Simulation summary

crystal & space group & method & result \\
\hline
Ba2TiTaO6 & #123 & r2SCAN meta-GGA & cell volume V 133.0 Å³; number of atoms in the cell 10; volume per atom 13.30 Å³ \\
Hf4BN2 & Cmcm & r2SCAN meta-GGA & volume of the unit cell (Z = 4) 380.5 Å³ \\
wurtzite InN & P63mc & DFT (PBEsol) & conventional cell volume 61.60 Å³; number of atoms in the cell 4 \\
beta-Sn3N4 & P63/m & DFT (PBEsol) & unit-cell volume (14 atoms) 231.9 Å³; volume per atom 16.56 Å³ \\
ZrO2 & P42/nmc & DFT-LDA & volume of the conventional unit cell (Z = 2) 64.11 Å³ \\
Ti2FeCo3Si2 & Pn-3m & r2SCAN meta-GGA & volume of the unit cell 185.0 Å³; number of formula units Z 2 \\
InGa3P4 & #115 & GFN1-xTB (tight binding) & cell volume 185.2 Å³; number of formula units Z 1 \\
high quartz (SiO2) & - & DFT (PBEsol) & unit cell volume 124.2 Å³; number of atoms in the cell 9 \\
Mg2HfZrN4 & #10 & PET-MAD-S 1.6 (machine-learned potential) & unit cell volume 90.55 Å³; number of formula units Z 1 \\
In6AlAs7 & #160 & DFT (PBEsol) & volume of the unit cell (hexagonal axes) 1153 Å³; number of formula units Z 3 \\
Ta3Nb4N7 & #12 & DFT-LDA & unit cell volume (28 atoms) 290.6 Å³ \\
Sr2Cu3O6 & C2/m & DFT (PBE) & volume of the unit cell 323.4 Å³; number of atoms in the cell 22 \\
ordered Cd0.5Zn0.5S & #8 & BEEF-vdW & unit cell volume (16 atoms) 373.5 Å³ \\
1T-PtS2 & - & rVV10 & volume of the conventional unit cell 57.30 Å³; number of formula units Z 1 \\
Sr2RhAuN & #123 & r2SCAN meta-GGA & unit cell volume (Z = 1) 109.5 Å³; volume per atom 21.91 Å³ \\
Cd5In2S8 & #119 & r2SCAN meta-GGA & cell volume V 771.7 Å³; number of formula units Z 2 \\
defect chalcopyrite ZnGa2Se4 & - & r2SCAN+rVV10 & conventional cell volume 332.1 Å³; number of atoms in the cell 14 \\
Fe8Co2Si & #12 & r2SCAN meta-GGA & unit-cell volume 250.8 Å³; number of formula units Z 2 \\
Sc3YAlN5 & #160 & r2SCAN meta-GGA & conventional cell volume (hexagonal axes) 341.7 Å³; number of atoms in the cell 30 \\
C2H6Zn & P21/c & PET-OMat-S+D3(BJ) (machine-learned potential) & volume of the conventional unit cell (Z = 2) 174.3 Å³ \\
C4H7BrClNS2 & #9 & r2SCAN+D3(BJ) & unit cell volume 820.8 Å³; number of atoms in the cell 64; volume per atom 12.83 Å³ \\
scheelite-type ScVO4 & I41/a & HSE06 hybrid DFT & volume of the conventional unit cell (Z = 4) 249.1 Å³ \\
In3NAsSb & #8 & DFT (PBEsol) & unit cell volume 298.4 Å³; number of formula units Z 2 \\
ordered Ga1.5Al0.5O3 & #14 & r2SCAN meta-GGA & volume of the unit cell 406.8 Å³; number of atoms in the cell 40 \\
HfTaWN3 & P3m1 & WC & cell volume 64.20 Å³; number of atoms in the cell 6; volume per atom 10.70 Å³ \\
SnF4 & #13 & PET-OMat-S+D3(BJ) (machine-learned potential) & volume of the unit cell (10 atoms) 144.7 Å³ \\
Zr2PtSi2 & #71 & r2SCAN meta-GGA & unit cell volume 169.3 Å³; number of formula units Z 2 \\
MgGe2Te3 & Immm & r2SCAN+rVV10 & unit-cell volume (12 atoms) 315.5 Å³ \\
Ru5Rh & #155 & DFT (PBEsol) & unit cell volume (hexagonal axes) 240.1 Å³; number of formula units Z 3; volume per atom 13.34 Å³ \\
kotoite-type Mg3(BO3)2 & - & r2SCAN meta-GGA & unit cell volume (22 atoms) 203.9 Å³ \\
CaMgNi4 & #216 & r2SCAN meta-GGA & conventional cell volume (24 atoms) 335.0 Å³ \\
Co4B6O13 & #217 & r2SCAN+U & conventional cell volume (Z = 2) 420.0 Å³ \\